Rb7Au3W2O8 (space group P-42m, no. 111) was studied in r2SCAN+rVV10, where its net spin moment equals 0.00 μ_B/atom. LiBe2AlC2 (space group R3m, no. 160) was studied in r2SCAN, where its net spin moment equals 0.00 μ_B/atom. Within HSE06+D3, Ba3N2O2(OH)4 (space group P-1, no. 2) is found to have a net spin moment of 0.00 μ_B/atom. Within r2SCAN, LaRhAsO (space group P4/nmm, no. 129) (remark: the magnetic order is undecided) is found to have a net spin moment of 0.07 μ_B/atom. ZnInAlSe4 (space group I-4, no. 82) was studied in HSE06, where its net spin moment equals 0.00 μ_B/atom. Within r2SCAN, NiMnVO5 (space group C2/c, no. 15) is found to have a net spin moment of 0.25 μ_B/atom. Within r2SCAN, NiRhIn2 (space group Fm-3m, no. 225) is found to have a net spin moment of 0.00 μ_B/atom. SbOF (space group P212121, no. 19) was studied in r2SCAN+rVV10, where its net spin moment equals 0.00 μ_B/atom. LiSi (space group I41/a, no. 88) was studied in r2SCAN, where its net spin moment equals 0.00 μ_B/atom. ZnPS3 (space group C2/m, no. 12) was studied in r2SCAN+D4, where its net spin moment equals 0.00 μ_B/atom. Fe2Co2BeB4 (space group Immm, no. 71) was studied in r2SCAN, where its net spin moment equals 0.00 μ_B/atom. Na2Zn2AsP (space group P-6m2, no. 187) was studied in HSE06, where its net spin moment equals 0.00 μ_B/atom. MnScTiO4 (space group Cmc21, no. 36) was studied in r2SCAN+U, where its net spin moment equals 0.00 μ_B/atom. Within r2SCAN, YbRhAs (space group P-62m, no. 189) is found to have a net spin moment of 0.00 μ_B/atom. TaI4Br (space group Cc, no. 9) was studied in r2SCAN+D4, where its net spin moment equals 0.00 μ_B/atom. Mn5Cl6 (space group P-31m, no. 162) was studied in r2SCAN, where its net spin moment equals 0.45 μ_B/atom. BaPa2O6 (space group Immm, no. 71) was studied in r2SCAN, where its net spin moment equals 0.00 μ_B/atom. Within r2SCAN+U, Be3MnO4 (space group P-43m, no. 215) is found to have a net spin moment of 0.00 μ_B/atom. Within r2SCAN, ZnSe2O5 (space group Pbcn, no. 60) is found to have a net spin moment of 0.00 μ_B/atom. Cs2CaBr4 (space group I4/mmm, no. 139) was studied in r2SCAN+rVV10, where its net spin moment equals 0.00 μ_B/atom. Within r2SCAN, pyrite-type PtSb2 (space group Pa-3) is found to have a net spin moment of 0.00 μ_B/atom. InSiTe3 (space group R-3, no. 148) was studied in rev-vdW-DF2, where its net spin moment equals 0.00 μ_B/atom. LaAgBi2 (space group P4/nmm) was studied in r2SCAN+rVV10, where its net spin moment equals 0.00 μ_B/atom. BaCoSi2O6 (space group Pmmm, no. 47) was studied in r2SCAN+U, where its net spin moment equals 0.00 μ_B/atom.